Computed values

Q: What does DFT (r2SCAN) give for SrCuAuSn2 (I-4m2)?
A: The energy above hull is 57 meV/atom, the cohesive energy is 3.56 eV/atom, the states at Fermi level is 0.31 per eV per atom, the unenhanced Sommerfeld coefficient is 3.70 mJ/(mol K²), the density is 8.07 g/cm³ and the formation energy with spin-orbit coupling is -0.440 eV/atom.

Task: estimate the DFT (r2SCAN) result for NiZr<sub>2</sub>S<sub>4</sub> (Fd-3m).
Answer: energy above hull 65 meV/atom, cohesive energy 5.48 eV/atom, states at Fermi level 0.22 per eV per atom, unenhanced Sommerfeld coefficient 3.64 mJ/(mol K²) and density 4.50 g/cm³

Task: estimate the PBEsol+DMFT result for VRh<sub>3</sub> (Pm-3m).
Answer: electronic heat capacity coefficient γ 6.376 mJ/(mol K²)

Q: What does DFT (r2SCAN) give for Sr<sub>2</sub>ScAlO<sub>5</sub> (Cmc2<sub>1</sub>)?
A: The vibrational entropy (50 K) is 9.9 J/(mol K), the vibrational entropy (100 K) is 41.4 J/(mol K), the vibrational entropy (200 K) is 114.3 J/(mol K), the vibrational entropy (298 K) is 177.3 J/(mol K), the vibrational entropy (600 K) is 313.2 J/(mol K) and the vibrational entropy (1000 K) is 423.0 J/(mol K).

Q: What does DFT (r2SCAN) give for Ca<sub>2</sub>Pd<sub>4</sub>AuGa<sub>3</sub> (P-4m2)?
A: The energy above hull is 94 meV/atom, the cohesive energy is 3.96 eV/atom, the states at Fermi level is 0.36 per eV per atom, the unenhanced Sommerfeld coefficient is 8.6 mJ/(mol K²), the density is 8.00 g/cm³ and the formation energy with spin-orbit coupling is -0.713 eV/atom.

Task: estimate the DFT (r2SCAN) result for Cu<sub>3</sub>Ag<sub>2</sub>Au<sub>2</sub> (C2/m).
Answer: energy above hull 49 meV/atom, cohesive energy 3.47 eV/atom, states at Fermi level 0.27 per eV per atom, unenhanced Sommerfeld coefficient 4.41 mJ/(mol K²), density 12.69 g/cm³ and formation energy with spin-orbit coupling -0.008 eV/atom

Q: What does PBEsol+DMFT give for Hf<sub>6</sub>CoIn<sub>2</sub> (P-62m)?
A: The electronic heat capacity coefficient γ is 28.458 mJ/(mol K²).

Q: What does PBEsol+DMFT give for Ru<sub>2</sub>Ir<sub>9</sub>Co (P4/mmm) (+1.2% biaxial strain in the (001) plane)?
A: The electronic heat capacity coefficient γ is 29.58 mJ/(mol K²).

Q: What does DFT (r2SCAN) give for Mg<sub>8</sub>Rh<sub>2</sub>Zn (C2/m)?
A: The energy above hull is 41 meV/atom, the cohesive energy is 2.63 eV/atom, the states at Fermi level is 0.28 per eV per atom, the unenhanced Sommerfeld coefficient is 7.3 mJ/(mol K²) and the density is 3.86 g/cm³.

Task: estimate the a learned potential, harmonic, at constant volume, without any electrons' part, on a structure that the potential relaxed and DFT didn't result for ScHf<sub>2</sub>N<sub>3</sub> (P-3m1) (element: Hf).
Answer: harmonic heat capacity at 298 K by a learned potential 115.2 J/(mol K)

Task: estimate the DFT (r2SCAN) result for TlCu<sub>2</sub>O<sub>2</sub>(SeO<sub>4</sub>)<sub>2</sub> (C2/m).
Answer: energy above hull 143 meV/atom, cohesive energy 3.44 eV/atom, states at Fermi level 0.07 per eV per atom, unenhanced Sommerfeld coefficient 2.4 mJ/(mol K²), density 4.81 g/cm³ and formation energy with spin-orbit coupling -0.536 eV/atom

Q: What does PBEsol+DMFT give for CrRhPtPd (P4mm) (+1.5% biaxial strain in the (100) plane)?
A: The electronic heat capacity coefficient γ is 21.952 mJ/(mol K²).